DFT results

Pd3PtAu2 (space group P4/mmm) by r2SCAN → resistivity times mean free path along worst axis 13.9 ×10⁻¹⁶ Ω m², spin polarisation of current 24 %
CuAu8In2 (space group Immm) by r2SCAN → resistivity times mean free path along worst axis 11.2 ×10⁻¹⁶ Ω m²
Cr2SiB2 (space group Cmmm) by r2SCAN → resistivity times mean free path along worst axis 32.2 ×10⁻¹⁶ Ω m²
TmNi2Si2 (space group I4/mmm) by r2SCAN → resistivity times mean free path along worst axis 11.6 ×10⁻¹⁶ Ω m²